Computed values

NiTeS (Pmn2_1) by r2SCAN → energy above hull 112 meV/atom, cohesive energy 3.52 eV/atom, density 6.21 g/cm³, formation energy with spin-orbit coupling -0.224 eV/atom